Computed values

Q: What does r2SCAN give for monoclinic AuCuY₂ in P2₁/m, monoclinic?
A: The total magnetic moment per formula unit is 0.00 μB.

Task: estimate the r2SCAN+rVV10 result for BiCuVO4(O2) in P21/c (remark: the magnetic order is undecided).
Answer: total magnetization 1.00 μB per formula unit

Task: estimate the r2SCAN result for cubic CoMn₃Si in P2₁3, cubic.
Answer: total magnetic moment 12.00 μB/formula unit

Q: What does r2SCAN give for orthorhombic PbTeS₃ in P2₁2₁2₁, orthorhombic?
A: The magnetic moment is 0.00 μB/formula unit.

Task: estimate the LDA (VWN) result for cubic GaCoRuTa in F4̄3m, cubic (remark: other calculations of this phase find no net moment).
Answer: M_tot per f.u. 0.72 μB

Task: estimate the HSEsol result for rhombohedral AuNi₄ in R3̄m, rhombohedral (remark: doubtful: the cell isn't fully relaxed; another spin order may be lower).
Answer: total magnetic moment 3.57 μB/formula unit

Task: estimate the HSE06 result for tetragonal Au₈V in I4/mmm, tetragonal (remark: not the ground state).
Answer: magnetic moment 3.05 μB/formula unit

Task: estimate the r2SCAN result for Rb2KMg3H9 in R-3m.
Answer: total magnetic moment per formula unit 0.00 μB

Task: estimate the r2SCAN result for brookite TiO2 in Pbca.
Answer: magnetic moment per formula unit 0.00 μB

Q: What does r2SCAN+rVV10 give for monoclinic NpLa₂Rb₃Se₆ in C2/m, monoclinic?
A: The net moment per formula unit is 4.00 μB.

Q: What does r2SCAN+rVV10 give for trigonal Gd₂CICl in P3m1, trigonal (remark: the magnetic order is undecided)?
A: The total spin moment is 0.00 μB/formula unit.

Q: What does r2SCAN+rVV10 give for monoclinic Bi₂Co₃Se₂ in C2/m, monoclinic?
A: The total magnetization is 0.00 μB per formula unit.

Task: estimate the r2SCAN result for triclinic WLi₃O₄ in P1̄, triclinic.
Answer: net moment 0.00 μB/formula unit

Task: estimate the r2SCAN+rVV10 result for monoclinic nickel phosphorus triselenide in C2/m, monoclinic (remark: not the ground state).
Answer: total spin moment 2.0 μB/formula unit

Q: What does r2SCAN give for orthorhombic Co₅Ti₄Si₂As₂ in Cmm2, orthorhombic?
A: The net moment is 1.3 μB/formula unit.

Q: What does rSCAN give for trigonal CuCoFe in P3m1, trigonal (remark: another spin order may be lower)?
A: The magnetic moment is 4.38 μB/formula unit.